Crystal; Symmetry; System; Method; Remark; Result
Dy5Tl3; I4/mcm; -; DFT-r2SCAN; -; density of electronic states at εF 0.54 per eV per atom
orthorhombic K2NaVS4; Pmn21, no. 31; -; r²SCAN + SOC; -; "spin splitting ΔEVB 0.00 meV; SOC-induced conduction-band spin splitting 0.00 meV"
ScHf2Zn6; P6/mmm; -; DFT-r2SCAN; -; "Sc 3d partial density of states at the Fermi level per eV per Sc atom 1.10; Hf 5d partial density of states at the Fermi level per eV per Hf atom 1.12; Zn 3d partial density of states at the Fermi level per eV per Zn atom 0.018"
monoclinic RhGeTe; P21/c, no. 14; -; DFT-r2SCAN; -; "nearest-neighbour Rh–Ge distance 2.45 Å; nearest-neighbour Rh–Te distance 2.68 Å"
CoMnGaO4; P4122; -; r²SCAN+U; -; splitting between the top valence band and the next same-spin band 0.00 eV
SrCa2BiN; P4/mmm; O on N's site; DFT-HSE06; -; "(0/1+) CTL above the VBM 0.83 eV; (0/1+) CTL below the CBM 0.00 eV"
orthorhombic KBeMnTe3; Cmcm, no. 63; -; r²SCAN+rVV10; -; "magnitude of the Mn spin magnetic moment with spin-orbit coupling 4.14 μB; net spin magnetisation including spin-orbit coupling 4.07 μB per formula unit"
BaCa3Ge2; Pmc21; -; r²SCAN shifted to the HSE06 gap; -; "computed absorption threshold measured from the band-gap energy 0.06 eV; optical absorption edge at 10 μm⁻¹ (direct transitions only) 1.60 eV; direct absorption coefficient at 589 nm 45 per μm; ideal solar cell efficiency for a 0.5 μm thick absorber with direct absorption only 22.1 %"
tetragonal La2PdAgSb4; P-4m2, no. 115; -; r²SCAN+rVV10; -; "avg. Bader vol. (La) 22.6 Å3; avg. Bader vol. (Pd) 20.4 Å3; avg. Bader vol. (Ag) 19.0 Å3; avg. Bader vol. (Sb) 30.4 Å3"
orthorhombic AgIn2SbTe2; Cmc21, no. 36; Sr dopant on an Ag site (SrAg); DFT-HSE06; -; "(0/1+) CTL above the VBM 0.47 eV; (0/1+) CTL below the CBM 0.00 eV"
rhombohedral CdIn4As4Se; R3m, no. 160; -; r²SCAN + SOC; The undoped crystal's own electrons and holes change the coefficient by 10 μV/K or more up to 10¹⁸ per cm³ at 300 K, up to 10¹⁹ at 600 K and up to 10²⁰ at 900 K, and the second set's often at heavier doping and lower temperature too. Those values, of which some even have their sign reversed, hang on the gap, and on giving electrons and holes the same relaxation time. r2SCAN usually makes a gap too narrow. HSE06 gives these bands a gap of 0.35 eV; "ratio of a-axis electrical conductivity to relaxation time at 600 K without doping 0.76 ×10¹⁸ per Ω m s; ratio of a-axis electrical conductivity to relaxation time at 900 K without doping 1.6 ×10¹⁸ per Ω m s; intrinsic electrical conductivity in the c direction divided by the relaxation time at 600 K 0.55 ×10¹⁸ per Ω m s; intrinsic electrical conductivity in the c direction divided by the relaxation time at 900 K 1.2 ×10¹⁸ per Ω m s"
rhombohedral Ta2GaC; R3m, no. 160; -; DFT-r2SCAN; -; "nearest-neighbour Ta–C distance 2.17 Å; nearest-neighbour Ta–Ga distance 2.80 Å"
GaCrTiO6; P42nm; -; r²SCAN+U; -; "energy above hull (E_hull) 110 meV atom⁻¹; mass density 4.96 g/cm^3"
triclinic Sr2CoWO6 (strontium cobalt tungstate); P-1, no. 2; -; r²SCAN+U; -; "axial strain εa (%) at a volume strain of 1% 0.40; Δb/b (%) per 1% ΔV/V 0.28; Δc/c0 in percent at a ΔV/V0 of 1% 0.39"
La4NiPt3; Pmm2; -; DFT-r2SCAN; metallic, and in good metals electrons carry most of the heat; "ratio of bulk modulus to shear modulus 3.96; compressional wave velocity 3.28 km s⁻¹; sound velocity vT (shear mode) 1.43 km s⁻¹; vm 1.61 km s⁻¹; TD 164 K; minimum lattice contribution to the thermal conductivity 0.40 W/mK"
monoclinic Sr3Ga2Sb4; C2/c, no. 15; -; r²SCAN+rVV10; -; "energy above hull (E_hull) 37 meV atom⁻¹; atomization energy per atom 3.40 eV atom⁻¹; mass density 5.08 g/cm^3; DFT+SOC formation energy -0.838 eV atom⁻¹"
tetragonal YBiCu2O2S2; P4mm, no. 99; (100) slab, top layer YCuOS, then BiCuOS, from the bulk band edges; DFT-r2SCAN; -; surface ionization potential (IP) 4.6 eV
rhombohedral NiHfF6; R-3, no. 148; calculated at 600 K; r²SCAN+U; -; "cutoff frequency for 50% of the phonon heat transport in 100 nm grains 62 1/cm; cutoff frequency for 90% of the phonon heat transport in 100 nm grains 199 1/cm"
tetragonal ScCrRh4Ga2; P4/mmm, no. 123; -; DFT-r2SCAN; -; "average partial charge on scandium by Bader partitioning 1.57 e; average partial charge on chromium by Bader partitioning 0.97 e; average partial charge on rhodium by Bader partitioning -0.84 e; average partial charge on gallium by Bader partitioning 0.41 e"
monoclinic La3ScGe3; P21/c, no. 14; -; DFT-r2SCAN; -; net magnetic moment μ 0.0 μ_B/atom
rhombohedral Cd4ZnS4Se; R3m, no. 160; +3.6% biaxial strain in (0001), no Poisson relaxation; DFT-r2SCAN; -; "wavenumber of the lowest-lying optical phonon at the Brillouin zone centre (negative if imaginary) 31.35 1/cm; ε∞ (isotropic average) 5.791; long-wavelength index of refraction (isotropic average) 2.406"
hexagonal Nb2Fe3Zn; P63/mmc, no. 194; -; DFT-r2SCAN; metallic, and in good metals electrons carry most of the heat; "ratio of bulk modulus to shear modulus 2.21; compressional wave velocity 5.64 km s⁻¹; sound velocity vT (shear mode) 2.99 km s⁻¹; vm 3.34 km s⁻¹; TD 415 K; minimum lattice contribution to the thermal conductivity 1.1 W/mK"
orthorhombic BaSn4Bi; Immm, no. 71; -; DFT-r2SCAN; -; (ρλ)_max (worst transport axis) 30.5 ×10⁻¹⁶ Ω m²
orthorhombic Sr2Ag5Ga5; Pmmm, no. 47; -; DFT-r2SCAN; -; "optical absorption per unit volume of a small spherical particle in water between 400 and 700 nm 20 μm²/μm³; optical absorption per unit volume of a small spherical particle in water between 700 and 1350 nm 4.7 μm²/μm³"
rhombohedral Li4Sc3PuSe8; R-3m, no. 166; -; r²SCAN shifted to the HSE06 gap; -; "computed absorption threshold measured from the band-gap energy 0.20 eV; optical absorption edge at 10 μm⁻¹ (direct transitions only) 2.56 eV; direct absorption coefficient at 589 nm 3.8 per μm; ideal solar cell efficiency for a 0.5 μm thick absorber with direct absorption only 25.3 %"
TbPO4; I41/amd; N on O's site; r²SCAN with HSE06 band edges; -; "no. of unpaired e⁻ (charge +1) 2; no. of unpaired e⁻ (charge 0) 1; no. of unpaired e⁻ (charge -1) 0.00"
Pm-3m NbIr3(111) on P42/mnm TiO2(101); -; -; r²SCAN+rVV10; this method failed a lab check: work of separation; W_sep 2.26 J/m²
zincblende SiGe; -; B dopant on a Ge site complexed with a B dopant on a Si site (BGe–BSi), ordered mixed crystal; DFT-HSE06; at or just beyond a band edge in HSE06; "(2-/0) CTL above the VBM -0.01 eV; (2-/0) CTL below the CBM 1.10 eV"
PbGaTaO5; C2/c; -; DFT-r2SCAN; -; "principal EFG component Vzz at the Ta site 13.3 ×10²¹ V/m²; (Vxx − Vyy)/Vzz at the Ta site 0.43; Ta quadrupolar coupling magnitude 1020 MHz; maximum tantalum nuclear quadrupole resonance (NQR) frequency 214 MHz"
ScTi2Mn9; R-3m; -; DFT-r2SCAN; -; volume 15 Å^3/atom
molybdenite (moly disulfide); P63/mmc, no. 194; Nb dopant on a Mo site complexed with an O dopant on a S site (NbMo–OS); DFT-HSE06; -; Eb (positive means attraction) for Nb(Mo)′ + O(S)× ⇌ (Nb(Mo)–O(S))′ 0.24 eV
monoclinic CsRbAuP; P21/m, no. 11; -; DD-r²SCANH; -; "computed widest band gap in the vicinity of the Fermi level 1.737 eV; computed energy separation between the highest filled and lowest empty states 1.737 eV"